Simulation summary

[HSE06] calcium perrhenate (#126): cell volume V (22 atoms) = 413.8 Å³, volume per atom = 18.81 Å³
[r²SCAN] radium carbonate (#62): cell volume V (Z = 4) = 331.4 Å³, volume per atom = 16.57 Å³
[r²SCAN] NaPd4Si4 (I422): cell volume V (Z = 2) = 320.4 Å³
[r²SCAN] Sr2GeO2Se2 (#12): cell volume V = 281.8 Å³, number of atoms in the cell = 14
[MS2] BaCuGe2 (R-3m): cell volume V (hexagonal axes, 12 atoms) = 270.3 Å³
[HSE06] calcium titanium trioxide (#148): cell volume V (hexagonal axes) = 361.7 Å³, number of atoms in the cell = 30, volume per atom = 12.06 Å³
[r²SCAN] Pb5SeTe4 (R3m): cell volume V (hexagonal axes, 30 atoms) = 1327 Å³, volume per atom = 44.23 Å³
[r2SCAN+U] ordered CrBr1.5Cl1.5 (#155): cell volume V (hexagonal axes) = 574.1 Å³, number of atoms in the cell = 24, volume per atom = 23.92 Å³
[r²SCAN] Cu24Ti3IrMo4Se32 (#8): cell volume V (Z = 2) = 2840 Å³
[rev-vdW-DF2] 2H-tungsten(IV) telluride (#194): cell volume V (Z = 2) = 154.1 Å³
[LAK] B2 MgAg (Pm-3m): cell volume V (Z = 1) = 38.02 Å³, volume per atom = 19.01 Å³
[PBE] NiAs-type TiSb (P63/mmc): cell volume V (Z = 2) = 88.78 Å³
[PBEsol] TaNb2C3 (C2/m): cell volume V = 263.8 Å³, number of formula units Z = 4
[PBE+U] KMn2F7 (#65): cell volume V (20 atoms) = 293.6 Å³
[r²SCAN] Sn5C4Ge (#160): cell volume V (hexagonal axes) = 552.7 Å³, number of formula units Z = 3, volume per atom = 18.42 Å³
[PET-OMAD-S (machine-learned potential)] SrCaRuGa (#6): cell volume V = 241.2 Å³, number of formula units Z = 2
[LDA] NbVN2 (#187): cell volume V = 37.52 Å³, number of atoms in the cell = 4
[HISS] MgCd3SeTe2S (#6): cell volume V = 241.0 Å³, number of formula units Z = 1, volume per atom = 30.13 Å³
[r2SCAN+SOC] Al3W2Mo (P2/m): cell volume V = 92.53 Å³, number of formula units Z = 1, volume per atom = 15.42 Å³
[r²SCAN] 27H-carborundum: cell volume V (54 atoms) = 560.5 Å³
[r²SCAN] KRuO3 (Pm-3m): cell volume V (Z = 1) = 58.12 Å³
[PBEsol] dizirconium carbide (#166) (remark: doubtful: two programs disagree under PBEsol): cell volume V (hexagonal axes) = 151.1 Å³, number of formula units Z = 3, volume per atom = 16.79 Å³
[HSE06] LiOH (Ama2): cell volume V (12 atoms) = 92.76 Å³
[r²SCAN] RaGaAtO6 (P312): cell volume V (9 atoms) = 147.1 Å³, volume per atom = 16.34 Å³